{"compound": "thortveitite-type Sc2Ge2O7", "method": "r2SCAN", "cell volume [Å³]": 274.3, "number of atoms in the cell": 22}